Calculated properties

C7H4O2ClF (P-1)
functional: r2SCAN+rVV10
electron effective mass at 4° from the b axis: 2.7 mₑ
electron eff. mass (3° off the (100) normal): 5.2 mₑ

LiGdHg30Se8S24 (Cm)
functional: r2SCAN+rVV10
energy above the convex hull of competing phases: 60 meV atom⁻¹

ScRhPtPd (Pmmm)
functional: MACE-MPA-0 (machine-learned potential)
lowest optical phonon frequency at Γ (imaginary shown as negative): 107.8 1/cm

NiZn2In (Cmcm)
functional: DFT (r2SCAN)
wavelength of the dip in reflectivity: 520 nm
reflectance at the dip: 59 %

Cu3InSb (P-6m2)
functional: vdW-DF3-opt1
density of states within about 0.2 eV of the Fermi energy: 0.404 states/eV per atom

La2MgZnSe5 (Cmc21)
functional: DFT (r2SCAN)
number of 5d electrons per lanthanum atom in filled states: 1.8
number of 4f electrons per lanthanum atom in filled states: 0.2
normalized first moment of the occupied La 4f projected density of states about the VBM: -1.58 eV
number of 3d electrons per zinc atom in filled states: 10
normalized first moment of the occupied Zn 3d projected density of states about the VBM: -6.57 eV
number of 4p electrons per selenium atom in filled states: 4.9

skutterudite Co2Ge3S3 (R-3), (11-20) surface, ending in half a plane of S over Ge
functional: DFT (r2SCAN)
E_vac − E_F: 4.77 eV

KHgSb (P63/mmc), conduction electrons
functional: r2SCAN + SOC
remark: The undoped crystal's own electrons and holes change the coefficient by 10 μV/K or more up to 10¹⁸ per cm³ at 300 K, up to 10¹⁹ at 600 K and up to 10¹⁹ at 900 K, and the second set's often at heavier doping and lower temperature too. Those values hang on the gap, and on giving electrons and holes the same relaxation time. r2SCAN usually makes a gap too narrow. HSE06 gives these bands a gap of 0.29 eV
peak thermoelectric power factor per relaxation time at 300 K: 4.8 ×10¹⁰ W/(m K² s)
peak thermoelectric power factor per relaxation time at 600 K: 14 ×10¹⁰ W/(m K² s)
peak thermoelectric power factor per relaxation time at 900 K: 22 ×10¹⁰ W/(m K² s)

HgBeO2 (I-42d)
functional: DFT (r2SCAN)
effective mass of electrons: 0.30 mₑ

BeNbOsGa (F-43m)
functional: DFT (PBEsol)
remark: doubtful: the gap is so narrow that the bands may be inverted
effective mass of electrons: 0.52 mₑ

BaSb2O6 (barium metaantimonate) (P-31m), hole transport
functional: HSE06 + SOC
Seebeck coefficient at 600 K and a carrier concentration of 1e+18 cm⁻³: 861 uV/K
Seebeck coefficient at 600 K and a carrier concentration of 1e+19 cm⁻³: 663 uV/K
Seebeck coefficient at 600 K and a carrier concentration of 1e+20 cm⁻³: 464 uV/K
Seebeck coefficient at 600 K and a carrier concentration of 1e+21 cm⁻³: 266 uV/K

Tl3U3VS8 (R-3m)
functional: r2SCAN+rVV10
magnetization M: 0.67 μB/atom